Computed values

Compound & Space group & Theory & Result \\
\hline
ZrIrCuIn & F$\bar{4}$3m, No. 216 & PET-MAD-S 1.6 (machine-learned potential) & min. optical phonon freq. at Γ (imag. as negative) 98.93 cm-1 \\
Nb$_4$NiSi & P4/mcc, No. 124 & r²SCAN & atomic volume 16 A^3/atom \\